First-principles data

We ran DFT-r2SCAN on the La-Ni-Ir compound La3NiIr2 (#63) and found that its cell volume V (Z = 4) is 569.8 Å³ and its volume per atom is 23.74 Å³.
We ran r2SCAN+rVV10 on CdP8Te (Pc) and found that its conventional cell volume is 952.8 Å³, its number of formula units Z is 4 and its volume per atom is 23.82 Å³.
We ran GFN1-xTB (tight binding) on SiGe (#146) and found that its unit cell volume (hexagonal axes) is 510.6 Å³ and its number of formula units Z is 12.
When the zirconium molybdenum nitride Zr3MoN6 (#36) is calculated with DFT-HSE06, the unit cell volume is 491.9 Å³ and the number of atoms in the cell is 40.